## Sc6P3TeS2 [C2/m]
DFT (r2SCAN) results
shear modulus μ: 64.2 GPa
modulus of elasticity: 157 GPa
transverse contraction ratio: 0.22
density ρ: 3.92 g/cc
bulk modulus: 93.1 GPa
universal elastic anisotropy index: 0.37